formula, space group, system, theory, remark, result, experiment
trigonal sodium strontium sulfide (Na2SrS2), #164, -, DFT-PBEsol, -, electron effective mass 0.27 m₀, -
rhombohedral calcium lanthanum zirconium oxide (CaLaZr2O6), #155, -, SevenNet-l3i5 (machine-learned potential), without LO-TO splitting, highest phonon wavenumber at q = 0 (without LO–TO splitting) 608 cm^-1, -
monoclinic C4Te6, #14, -, r2SCAN0, -, calculated lowest direct band-gap energy E_dir 1.671 eV, -
hexagonal indium aluminum oxide (InAlO3), #194, "V_{Al}, at the allowed chemical potentials that minimize its formation energy", r2SCAN with HSE06 band edges, further charges may be stable, "E_f(q = +3, E_F = E_VBM) 4.90 eV; E_f(q = +2, E_F = E_VBM) 4.38 eV; E_f(q = +1, E_F = E_VBM) 5.16 eV; E_f(q = 0, E_F = E_VBM) 5.61 eV; E_f(q = -1, E_F = E_VBM) 7.32 eV; E_f(q = -2, E_F = E_VBM) 8.92 eV", -
monoclinic Zn2As2O7, #15, "Mo_{As}, Wyck. 8f, x/a = 0.07, y/b = 0.48, z/c = 0.87", r2SCAN with HSE06 band edges, -, no. of unpaired e⁻ (charge +1) 0.00; no. of unpaired e⁻ (charge 0) 1; no. of unpaired e⁻ (charge -1) 0.00, -
cubic intermetallic TaW3, #225, -, DFT (r2SCAN), -, average linear TEC at T = 100 K 3.1 ppm/K; average linear TEC at T = 200 K 4.3 ppm/K; average linear TEC at T = 300 K 4.6 ppm/K; average linear TEC at T = 400 K 4.7 ppm/K; average linear TEC at T = 500 K 4.7 ppm/K; average linear TEC at T = 700 K 4.8 ppm/K, -
monoclinic UK3I2Br6, #12, -, r2SCAN+U, -, saturation magnetic polarisation J_s 0.023 T, -
tetragonal intermetallic Sc5Ag4Au, #123, -, DFT (r2SCAN), "metallic, and in good metals electrons carry most of the heat", K/μ 2.58; longitudinal elastic wave velocity (v_l) 4.46 km s⁻¹; transverse sound velocity 2.25 km s⁻¹; average speed of sound 2.53 km s⁻¹; Debye characteristic temperature 278 K; minimal lattice thermal conductivity (k_min) 0.68 W/(m·K), -
monoclinic gold oxide (Au3O4), #14, -, DFT (r2SCAN), -, Au 5d partial density of states at the Fermi level per eV per Au atom 0.40; O 2p partial density of states at the Fermi level per eV per O atom 0.28, -
monoclinic strontium cadmium bromide (SrCd2Br6), #12, -, r2SCAN+rVV10, -, b-axis electron effective mass 0.36 m₀; electron mass in a direction 15° away from the perpendicular to the b–c plane 0.37 m₀; electron effective mass at 15° from the c axis 0.52 m₀, -
monoclinic silver indium gallium telluride (AgInGa4Te8), #5, valence-band holes, HSE06 + SOC, -, (S²σ/τ)_max at T = 300 K subject to abs(S) ≥ 100 μV/K 5.9 ×10¹⁰ W/(m K² s), -
rhombohedral Cd3ZnTe3Se, #160, -, DFT-PBEsol, -, lowest Γ-point phonon frequency excluding acoustic modes (imaginary reported as negative) 35.22 cm^-1, -
monoclinic cesium rhenium fluoride (Cs2ReF7), #15, -, DFT (r2SCAN), -, rhenium site moment 0.98 Bohr magnetons, -
Sc6TeO12, R-3, at 8 GPa, DFT-PBEsol, -, calculated band gap 3.66 eV, -
C2/m Ni3Sn4(001) on P4/mmm BaNb4O6(001), -, -, r2SCAN+rVV10, -, work of separation per unit area 1.24 J m⁻²; shortest nearest-neighbour distance across the interface 2.03 Å; contact potential difference (CPD) 1.25 eV, -
SrMnPuO6, P-31c, -, hybrid DFT (HSE06), -, calculated smallest direct gap 2.64 eV, -
tetragonal lutetium rhodium platinum boride (LuRh2PtB), #123, -, DFT-PBEsol, without LO-TO splitting, highest phonon wavenumber at q = 0 (without LO–TO splitting) 607 cm^-1, -
triclinic intermetallic Rb2ThAu6, #1, non-spin-polarized, r2SCAN+rVV10, -, average volume per atom 25.3 Å³/atom, -
hexagonal calcium zinc germanide (CaZnGe), #194, electrons in the conduction band, r2SCAN + SOC, "The undoped crystal's own electrons and holes change the coefficient by 10 μV/K or more up to 10²¹ per cm³ at 300 K, up to 10²¹ at 600 K and up to 10²¹ at 900 K, and the second set's often at heavier doping and lower temperature too. Those values hang on the overlap, and on giving electrons and holes the same relaxation time. r2SCAN can close a real gap. HSE06 gives these bands no gap", absolute Seebeck coefficient S(T = 900 K) at doping level N = 1e+18 cm⁻³ -26 uV/K; absolute Seebeck coefficient S(T = 900 K) at doping level N = 1e+19 cm⁻³ -28 uV/K; absolute Seebeck coefficient S(T = 900 K) at doping level N = 1e+20 cm⁻³ -42 uV/K; absolute Seebeck coefficient S(T = 900 K) at doping level N = 1e+21 cm⁻³ -106 uV/K, -
orthorhombic copper oxide (Cu2O3), #43, electrons in the conduction band, r2SCAN + SOC, "The undoped crystal's own electrons and holes change the coefficient by 10 μV/K or more up to 10¹⁸ per cm³ at 300 K, up to 10²⁰ at 600 K and up to 10²⁰ at 900 K, and the second set's often at heavier doping and lower temperature too. Those values hang on the gap, and on giving electrons and holes the same relaxation time. r2SCAN usually makes a gap too narrow. HSE06 gives these bands a gap of 1.52 eV", maximum PF/τ at 300 K 15 ×10¹⁰ W/(m K² s); maximum PF/τ at 600 K 32 ×10¹⁰ W/(m K² s); maximum PF/τ at 900 K 45 ×10¹⁰ W/(m K² s), -
orthorhombic vanadium oxide (V2O5), #63, electrons in the conduction band, HSE06 + SOC, -, maximum PF/τ at 300 K 11 ×10¹⁰ W/(m K² s); maximum PF/τ at 600 K 18 ×10¹⁰ W/(m K² s); maximum PF/τ at 900 K 21 ×10¹⁰ W/(m K² s), -
B2 CoGa, Pm-3m, -, optPBE-vdW, -, calculated band gap 0.00 eV, -
trigonal NiBaIO6, #149, -, DFT (r2SCAN), -, m_h (∥ ab) 4.3 m₀; m_h* along c 12 m₀, -
(010)-oriented orthorhombic intermetallic TiNb2Mo3 surface, #38, d_slab = 4.6 Å, r2SCAN+D3(BJ), -, average DOS within approximately ±0.2 eV of the Fermi level 1.247 states/eV per atom, -
Rh4AuIn3, P4/mmm, -, DFT (LDA), -, average DOS within approximately ±0.2 eV of the Fermi level 0.571 states/eV per atom, -
CaCuO2, Cmcm, -, r2SCAN and HSE06, -, electronic dielectric constant 4.23; ε_ionic 8.21; refraction index 2.06; birefringence δ 0.440; electronic zero-frequency reflectivity R(0) 0.120; high-frequency polarizability α_∞ 6.17 Å³ per formula unit, -
monoclinic C13H20O4, #5, -, r2SCAN+rVV10 shifted to the HSE06 gap, -, threshold energy for direct absorption of 1 per micrometer 6.63 eV; calculated onset–gap separation (E_onset − E_gap) 0.04 eV; threshold energy for direct absorption of 10 per micrometer 7.48 eV; direct optical absorption coefficient α at λ = 589 nm 0.00 per μm; limiting efficiency of a 0.5-micrometre-thick solar cell based on the direct absorption spectrum 0.0 %, -
orthorhombic Fe2SiP, #26, -, DFT (r2SCAN), -, maximum sphere-projected spin moment 1.47 Bohr magnetons; energy of the most stable non-altermagnetic spin configuration with respect to the most stable altermagnetic one -43 meV per magnetic atom, -
Zr4Mn, I4/m, -, v2-sregTM, -, average DOS within approximately ±0.2 eV of the Fermi level 1.050 states/eV per atom, -
tetragonal strontium chromium fluoride (SrCrF4), #140, -, r2SCAN+rVV10, -, ρ_calc 4.14 g/cc; energy relative to competing phases 24 meV atom⁻¹; cohesion energy 5.05 eV/atom, SrCrF4 (I-4c2): density = 4.11 g/cm³ (direct density measurement)
orthorhombic strontium gallium bismuth antimonide (Sr2GaBiSb), #59, -, r2SCAN+rVV10, -, C11 57.1 GPa; C12 27.0 GPa; C13 14.2 GPa; C22 48.0 GPa; C23 24.5 GPa; C33 58.3 GPa, -
orthorhombic intermetallic Ta2Au, #69, -, DFT (r2SCAN), -, "hyperbolic spectral bandwidth Δ(ħω) 0.00 eV; mean ε2 over 800–2500 nm (interband only, no Drude term) 35", -